With DFT (r2SCAN), we obtain for RbK2Zn2F7 (space group I4/mmm, no. 139) (at 300 K) a median mean free path of heat-carrying phonons of 11 nm, a median velocity of the phonons responsible for heat conduction of 2.4 km/s and a median lifetime of heat-carrying phonons of 4.6 ps.